{"formula": "ReAlGe", "sg": "I4mm", "case": "at 300 K", "xc": "r2SCAN meta-GGA", "lattice thermal conductivity [W/(m K)]": 21, "isotopically pure lattice thermal conductivity [W/(m K)]": 21, "lattice thermal conductivity in 100 nm grains [W/(m K)]": 13, "lattice thermal diffusivity [mm²/s]": 8.0, "isochoric heat capacity [MJ/(m³ K)]": 2.61, "heat capacity weighted anharmonic linewidth percent of frequency": 0.58}
{"formula": "CaCuMg30O32", "sg": "P4/mmm", "case": "at 300 K", "xc": "r2SCAN meta-GGA", "lattice thermal conductivity (a) [W/(m K)]": 25, "lattice thermal conductivity (b) [W/(m K)]": 25, "lattice thermal conductivity (c) [W/(m K)]": 27}
{"formula": "FeO", "sg": "C2/c, No. 15", "case": "temperature: 300 K", "experimental value": "FeO (wustite, Fm-3m): thermal conductivity 10 W/(m K) (296 K)", "xc": "r²SCAN+U", "lattice thermal conductivity [W/(m K)]": 9.9, "isotopically pure lattice thermal conductivity [W/(m K)]": 9.9, "lattice thermal conductivity in 100 nm grains [W/(m K)]": 7.0, "lattice thermal diffusivity [mm²/s]": 2.9, "isochoric heat capacity [MJ/(m³ K)]": 3.39, "heat capacity weighted anharmonic linewidth percent of frequency": 3.4}
{"formula": "CsNbO3", "sg": "P21/c", "case": "at 300 K", "xc": "r2SCAN meta-GGA", "lattice thermal conductivity (a) [W/(m K)]": 1.4, "lattice thermal conductivity (b) [W/(m K)]": 0.56, "lattice thermal conductivity (c) [W/(m K)]": 0.52}
{"formula": "Ga2VO4", "sg": "Imma", "case": "at 300 K", "xc": "r²SCAN+U", "lattice thermal conductivity (a) [W/(m K)]": 23, "lattice thermal conductivity (b) [W/(m K)]": 23, "lattice thermal conductivity (c) [W/(m K)]": 26}
{"formula": "Sn2Ni2BaO7", "sg": "I4/mmm, No. 139", "case": "temperature: 600 K", "xc": "r²SCAN+U", "lattice thermal conductivity (a) [W/(m K)]": 3.6, "lattice thermal conductivity (b) [W/(m K)]": 3.6, "lattice thermal conductivity (c) [W/(m K)]": 2.3}
{"formula": "beta-BaV2P4O14", "case": "temperature: 300 K", "xc": "r²SCAN+U", "lattice thermal conductivity [W/(m K)]": 3.3, "isotopically pure lattice thermal conductivity [W/(m K)]": 3.3, "lattice thermal conductivity in 100 nm grains [W/(m K)]": 2.5, "lattice thermal diffusivity [mm²/s]": 1.7, "isochoric heat capacity [MJ/(m³ K)]": 1.96, "heat capacity weighted anharmonic linewidth percent of frequency": 1.6}
{"formula": "CdI2-type NiO2", "case": "temperature: 300 K", "xc": "r²SCAN+U+rVV10", "lattice thermal conductivity (a) [W/(m K)]": 420, "lattice thermal conductivity (b) [W/(m K)]": 420, "lattice thermal conductivity (c) [W/(m K)]": 5.4}
{"formula": "half-Heusler PtTiGe", "sg": "F-43m, No. 216", "case": "temperature: 600 K", "xc": "r2SCAN meta-GGA", "lattice thermal conductivity [W/(m K)]": 13, "isotopically pure lattice thermal conductivity [W/(m K)]": 13, "lattice thermal conductivity in 100 nm grains [W/(m K)]": 7.2, "lattice thermal diffusivity [mm²/s]": 5.5, "isochoric heat capacity [MJ/(m³ K)]": 2.32, "heat capacity weighted anharmonic linewidth percent of frequency": 0.90}
{"formula": "NiBaC2", "sg": "Amm2, No. 38", "case": "temperature: 300 K", "xc": "r2SCAN meta-GGA", "lattice thermal conductivity [W/(m K)]": 12, "isotopically pure lattice thermal conductivity [W/(m K)]": 12, "lattice thermal conductivity in 100 nm grains [W/(m K)]": 6.9, "lattice thermal diffusivity [mm²/s]": 5.6, "isochoric heat capacity [MJ/(m³ K)]": 2.06, "heat capacity weighted anharmonic linewidth percent of frequency": 1.4}
{"formula": "V2AgO6", "sg": "P-1, No. 2", "case": "temperature: 600 K", "xc": "r2SCAN meta-GGA", "lattice thermal conductivity (a) [W/(m K)]": 3.9, "lattice thermal conductivity (b) [W/(m K)]": 3.0, "lattice thermal conductivity (c) [W/(m K)]": 2.7}
{"formula": "Al5O3N3", "sg": "Pmm2, No. 25", "case": "temperature: 300 K", "xc": "r2SCAN meta-GGA", "lattice thermal conductivity [W/(m K)]": 82, "isotopically pure lattice thermal conductivity [W/(m K)]": 82, "lattice thermal conductivity in 100 nm grains [W/(m K)]": 37, "lattice thermal diffusivity [mm²/s]": 36, "isochoric heat capacity [MJ/(m³ K)]": 2.27, "heat capacity weighted anharmonic linewidth percent of frequency": 0.31}
{"formula": "TiMgLa2O6", "sg": "P21/c, No. 14", "case": "temperature: 600 K", "xc": "r2SCAN meta-GGA", "lattice thermal conductivity (a) [W/(m K)]": 2.6, "lattice thermal conductivity (b) [W/(m K)]": 2.2, "lattice thermal conductivity (c) [W/(m K)]": 2.6}
{"formula": "AlYO3 perovskite", "case": "temperature: 300 K", "experimental value": "thermal conductivity 11 W/(m K) (orthorhombic), thermal conductivity 11 W/(m K) (orthorhombic, single crystal, 300 K, undoped)", "xc": "r2SCAN meta-GGA", "lattice thermal conductivity (a) [W/(m K)]": 9.8, "lattice thermal conductivity (b) [W/(m K)]": 12, "lattice thermal conductivity (c) [W/(m K)]": 12}
{"formula": "NaTbO2", "sg": "I41/amd", "case": "at 600 K", "xc": "r2SCAN meta-GGA", "lattice thermal conductivity [W/(m K)]": 3.2, "isotopically pure lattice thermal conductivity [W/(m K)]": 3.2, "lattice thermal conductivity in 100 nm grains [W/(m K)]": 2.1, "lattice thermal diffusivity [mm²/s]": 1.1, "isochoric heat capacity [MJ/(m³ K)]": 2.88, "heat capacity weighted anharmonic linewidth percent of frequency": 7.6}
{"formula": "TaCu3Te2Se2", "sg": "Cmm2, No. 35", "case": "temperature: 300 K", "xc": "r²SCAN+rVV10", "lattice thermal conductivity [W/(m K)]": 4.8, "isotopically pure lattice thermal conductivity [W/(m K)]": 4.9, "lattice thermal conductivity in 100 nm grains [W/(m K)]": 2.5, "lattice thermal diffusivity [mm²/s]": 2.9, "isochoric heat capacity [MJ/(m³ K)]": 1.65, "heat capacity weighted anharmonic linewidth percent of frequency": 1.4}
{"formula": "WScF6", "sg": "R-3, No. 148", "case": "temperature: 300 K", "xc": "r²SCAN+U", "lattice thermal conductivity (a) [W/(m K)]": 3.7, "lattice thermal conductivity (b) [W/(m K)]": 3.7, "lattice thermal conductivity (c) [W/(m K)]": 5.2}
{"formula": "BaGe4O9", "sg": "P321, No. 150", "case": "temperature: 300 K", "xc": "r2SCAN meta-GGA", "lattice thermal conductivity (a) [W/(m K)]": 2.0, "lattice thermal conductivity (b) [W/(m K)]": 2.0, "lattice thermal conductivity (c) [W/(m K)]": 6.1}
{"formula": "DyNaS2", "sg": "R-3m, No. 166", "case": "temperature: 600 K", "xc": "r2SCAN meta-GGA", "lattice thermal conductivity [W/(m K)]": 2.0, "isotopically pure lattice thermal conductivity [W/(m K)]": 2.0, "lattice thermal conductivity in 100 nm grains [W/(m K)]": 1.6, "lattice thermal diffusivity [mm²/s]": 1.1, "isochoric heat capacity [MJ/(m³ K)]": 1.80, "heat capacity weighted anharmonic linewidth percent of frequency": 5.2}
{"formula": "PtNd2BaO5", "sg": "P4/mbm, No. 127", "case": "temperature: 600 K", "xc": "r2SCAN meta-GGA", "lattice thermal conductivity (a) [W/(m K)]": 1.6, "lattice thermal conductivity (b) [W/(m K)]": 1.6, "lattice thermal conductivity (c) [W/(m K)]": 2.0}
{"formula": "NdTeF", "sg": "P4/nmm", "case": "at 300 K", "xc": "r2SCAN meta-GGA", "lattice thermal conductivity (a) [W/(m K)]": 3.0, "lattice thermal conductivity (b) [W/(m K)]": 3.0, "lattice thermal conductivity (c) [W/(m K)]": 1.6}
{"formula": "Ba3GdInS6", "sg": "R-3c", "case": "at 600 K", "xc": "r²SCAN+rVV10", "lattice thermal conductivity [W/(m K)]": 1.1, "isotopically pure lattice thermal conductivity [W/(m K)]": 1.1, "lattice thermal conductivity in 100 nm grains [W/(m K)]": 0.87, "lattice thermal diffusivity [mm²/s]": 0.69, "isochoric heat capacity [MJ/(m³ K)]": 1.53, "heat capacity weighted anharmonic linewidth percent of frequency": 6.1}
{"formula": "BiYO3", "sg": "C2/c, No. 15", "case": "temperature: 600 K", "xc": "r2SCAN meta-GGA", "lattice thermal conductivity (a) [W/(m K)]": 1.4, "lattice thermal conductivity (b) [W/(m K)]": 1.2, "lattice thermal conductivity (c) [W/(m K)]": 1.3}
{"formula": "VLiK2O4", "sg": "C2/m, No. 12", "case": "temperature: 300 K", "xc": "r2SCAN meta-GGA", "lattice thermal conductivity (b) [W/(m K)]": 1.1, "lattice thermal conductivity (c) [W/(m K)]": 1.1}